We ran GGA-PBEsol on rhombohedral Sc2IrNi3 [#166] and found that its unit cell volume (hexagonal axes, 18 atoms) is 251.0 Å³. When rock-salt zirconium nitride [#225] is calculated with MS2, the unit cell volume (8 atoms) is 95.21 Å³. We ran DFT-LDA on trigonal TaAsBr [#164] and found that its unit cell volume (12 atoms) is 236.8 Å³. When tetragonal SrRh4P3 [#123] is calculated with GGA-PBEsol, the unit cell volume (Z = 1) is 130.7 Å³. We ran HISS on monoclinic In3AlP3Sb [#8] and found that its unit cell volume is 413.5 Å³ and its number of formula units Z is 2. We ran MACE-MPA-0 (machine-learned potential) on trigonal In2GaPAs2 [#156] and found that its unit cell volume (Z = 1) is 160.3 Å³ and its volume per atom is 26.72 Å³. When trirutile-type magnesium tantalate is calculated with GGA-PBE, the unit cell volume is 210.9 Å³ and the number of atoms in the cell is 18. We ran r²SCAN on tetragonal MnCoNi2 [#123] and found that its unit cell volume is 45.64 Å³, its number of atoms in the cell is 4 and its volume per atom is 11.41 Å³. When cubic silver oxide [#224] is calculated with MACE-MPA-0+D3(BJ) (machine-learned potential), the unit cell volume (Z = 2) is 108.4 Å³ and the volume per atom is 18.06 Å³. We ran GGA-PBEsol on Mg5HgS6 [P3m1] and found that its unit cell volume is 276.2 Å³, its number of formula units Z is 1 and its volume per atom is 23.01 Å³. When trigonal Sn3Ge2Si [#156] is calculated with GGA-PBEsol, the unit cell volume is 168.2 Å³, the number of formula units Z is 1 and the volume per atom is 28.03 Å³. We ran GGA-PBEsol on hcp Pt [P63/mmc] and found that its unit cell volume is 30.23 Å³ and its number of atoms in the cell is 2. When orthorhombic TiTaSi4 [#22] is calculated with r²SCAN, the unit cell volume is 341.3 Å³ and the number of formula units Z is 4. We ran r2SCAN+D3(BJ)-ATM on tetragonal K2TaNbO6 [#123] and found that its unit cell volume is 126.7 Å³ and its number of atoms in the cell is 10. We ran GGA-PBEsol on orthorhombic Ag2GeTe3 [#36] and found that its unit cell volume is 727.4 Å³ and its number of formula units Z is 4. We ran HSEsol+SOC on SrMgAu2Si2 [P-3m1] and found that its unit cell volume is 117.8 Å³ and its number of atoms in the cell is 6. When monoclinic MnFeAlSb [#4] is calculated with GGA-PBE, the unit cell volume (8 atoms) is 118.2 Å³ and the volume per atom is 14.78 Å³. When BaLaCuTe3 [Pnma] is calculated with r²SCAN, the unit cell volume (Z = 4) is 815.8 Å³. When trigonal Hf2(CN2)N2 [#164] is calculated with r2SCAN+rVV10, the unit cell volume is 85.33 Å³, the number of formula units Z is 1 and the volume per atom is 12.19 Å³. We ran r²SCAN on orthorhombic Ti3WCN [#44] and found that its unit cell volume (Z = 2) is 153.3 Å³. When MgHgZn3S3Te2 [Cm] is calculated with optPBE-vdW, the unit cell volume is 516.4 Å³ and the number of formula units Z is 2. We ran MEAM (force field) on 4H-silver [#194] and found that its unit cell volume (4 atoms) is 67.59 Å³ and its volume per atom is 16.90 Å³. When trigonal HfSi2CGe2 [#156] is calculated with GGA-PBE, the unit cell volume (6 atoms) is 99.96 Å³. We ran GGA-PBEsol on YTaN2O [Ima2] and found that its unit cell volume (Z = 4) is 244.7 Å³. When tetragonal Tl3GaS4 [#97] is calculated with MACE-MPA-0 (machine-learned potential), the unit cell volume is 416.0 Å³ and the number of formula units Z is 2. We ran r2SCAN+rVV10 on orthorhombic NiIn3 [#62] and found that its unit cell volume (Z = 4) is 313.8 Å³. When orthorhombic CsVH3 [#40] is calculated with r2SCAN+rVV10, the unit cell volume is 737.6 Å³, the number of formula units Z is 8 and the volume per atom is 18.44 Å³. We ran vdW-DF-cx on NaAu2 [Fd-3m] and found that its unit cell volume is 488.9 Å³ and its number of formula units Z is 8. When orthorhombic Pd5AuIn4 [#71] is calculated with GGA-PBEsol, the unit cell volume is 370.0 Å³, the number of formula units Z is 2 and the volume per atom is 18.50 Å³. When trigonal B2Al2NP3 [#156] is calculated with r²SCAN, the unit cell volume is 107.8 Å³ and the number of formula units Z is 1. When triclinic KAg7Cd4Ge4S16 [#1] is calculated with r²SCAN, the unit cell volume is 753.0 Å³ and the number of formula units Z is 1. We ran r2SCAN+rVV10 on monoclinic K2In2Al3F13 [#12] and found that its unit cell volume is 554.4 Å³ and its number of atoms in the cell is 40.